First-principles data

CeNaSe₂ (R3̄m, #166) / DFT-r2SCAN / unit cell volume (hexagonal axes) 335.4 Å³ / number of atoms in the cell 12